| Compound | Symmetry | Theory | Formation energy [eV per atom] |
|---|---|---|---|
| monoclinic Bi1 Ca2 Cl8 Na1 | #10 | r2SCAN+rVV10 | -2.15 |